DFT results

| Formula | Symmetry | System | Theory | Result |
|---|---|---|---|---|
| Cr5B3 | I4/mcm | - | optB86b-vdW | magnetic moment 0.0 Bohr magnetons per atom |
| orthorhombic BaCaSn2O6 | Pmn2_1 | - | DFT (r2SCAN) | C11 273 GPa; C12 95.7 GPa; C13 103 GPa; C22 279 GPa; C23 96.6 GPa; C33 270 GPa |
| CsCoCl3 | P63/mmc | at 300 K | r2SCAN+U+rVV10 | percentage ratio of third-order to harmonic forces under classical thermal sampling 27; percentage of the inverse lifetime of heat-carrying phonons due to four-phonon collisions 15; percentage contribution of tunneling to thermal conductivity 9 |
| monoclinic Hf2TiS6 | C2/m | - | r2SCAN+rVV10 and r2SCAN | average energy of the polar longitudinal-optic modes 30 meV |
| hexagonal zirconium(0001) grown on cubic indium antimonide (111)A | - | - | r2SCAN+rVV10 | minimum atom–atom distance between film and substrate 2.94 Å |
| monoclinic Sr2CP2ClBr | Cm | - | DFT (r2SCAN) | volume 28 A^3/atom |
| monoclinic FeCo3P4 | Pm | - | DFT (r2SCAN) | G 127 GPa; E-modulus 317 GPa; Poisson's ratio 0.25; ρ 6.61 g/cc; incompressibility K 211 GPa |
| InGaSb2 | I-42d | at 300 K | r2SCAN+rVV10 | median free path ℓ of the phonons that carry heat 340 nm; median vg of heat-carrying phonons 2.1 km/s; median τph (heat carriers) 190 ps |